Calculated properties

According to r²SCAN+rVV10, Ba3BiP [P21/c] has a mean Bader charge (Ba) of 1.24 e, a mean Bader charge (Bi) of -1.81 e and a mean Bader charge (P) of -1.91 e.
At the r²SCAN+U level, EuMgRuH6 (europium magnesium ruthenium hydride) [F-43m] shows a Curie temperature of 16 K, a magnon bandwidth of 2.0 meV, a spin wave stiffness of 6.0 meV Å² and an exchange stiffness of 0.19 pJ/m.
According to r2SCAN, the (001) surface of SRO (SrRuO3) [C222_1] (terminated by half a layer of SrO over O and Ru) has a surface energy of 1.43 J/m².
According to r²SCAN with hybrid band edges, amorphous Al0.6In0.4O1.29N0.14 on 4H-SiC (remark: a learned potential made the glass; this method failed a lab check: barrier for electrons) has an electron barrier of -1.008 eV.
According to MS1, HfZrAu4Cu2Zn4 [C2/m] has a density of states within about 0.4 eV of the Fermi level of 0.465 states/eV per atom.
At the r2SCAN level, Sr3RhTi2O9 (strontium rhodium titanium oxide) [P-3m1] shows a field gradient Vzz (Ti) of 0.01 ×10²¹ V/m².
According to PBEsol, K2NaTaO8 [I-42m] has a formation energy of -1.44 eV per atom.
According to SevenNet-0 (machine-learned potential), Sm6IrO12 (samarium iridium oxide) [R-3] has a lowest optical phonon at the zone centre (negative if imaginary) of 81.96 cm⁻¹.